Simulation summary

When Nb vacancy in Li4TaNb3O12 [R3] (site 3a at 0 0 0.86) is calculated with r2SCAN with HSE06 band edges (remark: further charges may be stable), the (3+/2+) level's depth below the conduction band minimum is 4.85 eV, the (2+/0) level relative to the valence band maximum is 1.50 eV and the (2+/0) level's depth below the conduction band minimum is 3.53 eV. When Mg substituting for In in ordered In0.75Al0.25N [Cm] (site 2a at 0 0 0) is calculated with r2SCAN with HSE06 band edges (remark: further charges may be stable), the (0/−) level's depth below the conduction band minimum is 1.25 eV. When Cd vacancy in Cd3BeTe4 [P-43m] is calculated with HSE06 (remark: further charges may be stable), the (2+/0) level's depth below the conduction band minimum is 1.95 eV, the (0/−) level relative to the valence band maximum is 0.65 eV, the (0/−) level's depth below the conduction band minimum is 1.45 eV, the (−/2−) level relative to the valence band maximum is 0.66 eV and the (−/2−) level's depth below the conduction band minimum is 1.44 eV. When N on O's site in Y3TaO7 [C2221] (site 4b at 0 0.43 0.25) is calculated with r2SCAN with HSE06 band edges, the (3+/2+) level's depth below the conduction band minimum is 4.55 eV. We ran r2SCAN with HSE06 band edges on Cr substituting for Ca in Ba3Ca2Si2N6 [C2/c] (remark: further charges may be stable) and found that its (3+/2+) level's depth below the conduction band minimum is 2.26 eV, its (2+/+) level relative to the valence band maximum is 1.14 eV, its (2+/+) level's depth below the conduction band minimum is 1.49 eV, its (+/0) level relative to the valence band maximum is 1.50 eV and its (+/0) level's depth below the conduction band minimum is 1.13 eV. When Ca vacancy in Ba2CaTeO6 [Fm-3m] is calculated with HSE06, the (2+/+) level's depth below the conduction band minimum is 4.29 eV, the (+/2−) level relative to the valence band maximum is 1.01 eV and the (+/2−) level's depth below the conduction band minimum is 4.22 eV. When N on O's site in Sn5W8O22 [P63/m] (site 12i at 0.13 0.72 0.0) is calculated with r2SCAN with HSE06 band edges (remark: further charges may be stable), the (3+/−) level's depth below the conduction band minimum is 2.03 eV.